DFT results

DFT-r2SCAN run on UCoSn (space group P-62m, #189), 119Sn Mössbauer spectrum finished: isomeric shift of Sn referred to CaSnO3 or SnO2 = 1.68 mm/s, Sn quadrupole splitting = -0.67 mm/s, main component Vzz of the EFG tensor at Sn = 7.10 ×10²¹ V/m², Sn quadrupolar asymmetry parameter ηQ = 0.95